Calculated properties

compound & symmetry & case & method & remark & result \\
\hline
Ba2Cu2Cd2S5 & C2/m, no. 12 & sulfur vacancy (VS), site 2a at 0 0 0 & r2SCAN with HSE06 band edges & further charges may be stable & zero phonon line (hole capture at charge +1) 1.19 eV; relaxation energy (hole capture at charge +1) 1.00 eV; mean phonon energy (hole capture at charge +1) 10 meV; lower bound on the Huang Rhys factor (hole capture at charge +1) 99.0; classical barrier to nonradiative capture (hole capture at charge +1) 0.01 eV \\
AuScO2 & R-3m & (01-15) surface, ending in half a plane of Au over O & DFT (r2SCAN) & - & surface energy 1.15 J/m2 \\
K2CdPH & P2_1/m, no. 11 & - & DFT (r2SCAN) & - & electron density of states mass 0.56 m_e; effective density of conduction states at 300 K 1e+19 per cm³; distance to the next conduction band 0.66 eV; hole mass 0.61 m_e; hole density of states mass 3.6 m_e; effective density of valence states at 300 K 1.7e+20 per cm³ \\
Rh2FeIn & Fm-3m, no. 225 & - & DFT (r2SCAN) & - & hydrostatic bulk modulus 187 GPa \\
Li3MgS8 & R-3, no. 148 & - & DFT (r2SCAN) & - & largest atomic moment 0.23 μB; magnetisation 0.00 T; size of the spin polarisation at Fermi level 0.00 %; lead of parallel spins over the best other order -17 meV per magnetic atom \\
Co2ZnGa & P4/mmm, no. 123 & - & DFT (r2SCAN) & - & states at the Fermi level per eV per atom of its element (Co 3d) 0.89; states at the Fermi level per eV per atom of its element (Zn 3d) 0.029; states at the Fermi level per eV per atom of its element (Ga 4s) 0.015; states at the Fermi level per eV per atom of its element (Ga 4p) 0.14 \\
Na2H4Te2O7 & P-1 & - & DFT (r2SCAN) & - & energy above hull 0.0 meV/atom; cohesive energy 3.69 eV/atom; density 3.56 g/cm³; formation energy with spin-orbit coupling -1.293 eV/atom \\
orthorhombic CaSiN2 & - & native nitrogen interstitial (N_i), in the growth that favours it most & r2SCAN with HSE06 band edges & further charges may be stable & formation energy with Fermi level at valence band top (charge +2) 1.79 eV; formation energy with Fermi level at valence band top (charge +1) 2.21 eV; formation energy with Fermi level at valence band top (charge 0) 3.29 eV; formation energy with Fermi level at valence band top (charge -1) 5.25 eV; formation energy with Fermi level at valence band top (charge -2) 9.46 eV \\